{"compound": "AsOBr", "space_group": "C2, #5", "method": "r2SCAN+rVV10 shifted to the HSE06 gap", "refractive index n (λ → ∞)": 2.02, "electronic dielectric constant": 4.09, "refractive index at 589 nm": 2.10, "long-wavelength Δn": 0.415, "double refraction for 589 nm light": 0.503, "Abbe value": 17}
{"compound": "La2InAlO6", "space_group": "P2_1/c, #14", "method": "r²SCAN", "n(In 5p) per atom summed over filled states": 0.7, "band center ε_5p − E_VBM of occupied In states [eV]": -3.05, "n(Al 3p) per atom summed over filled states": 0.6, "band center ε_3p − E_VBM of occupied Al states [eV]": -3.19, "n(O 2p) per atom summed over filled states": 4.9, "band center ε_2p − E_VBM of occupied O states [eV]": -1.73}
{"compound": "VCoRhSn", "space_group": "F-43m, #216", "method": "r²SCAN", "maximum local magnetic moment [μ_B]": 1.53, "saturation magnetization [T]": 0.60, "magnitude of the spin polarization at the Fermi level [%]": 100, "energetic preference for ferromagnetism over the lowest-lying alternative ordering [meV per magnetic atom]": 41}
{"compound": "Fr4PoS", "space_group": "P4/mmm, #123", "method": "r2SCAN+rVV10", "energy above hull (E_hull) [meV/atom]": 44, "calculated density [g/cm³]": 5.73, "SOC-corrected formation energy [eV atom⁻¹]": -1.061}